At the r2SCAN+rVV10 level, C2H7N11 (space group P-1, #2) shows a volume of the conventional unit cell of 760.8 Å³, a number of formula units Z of 4 and a volume per atom of 9.510 Å³.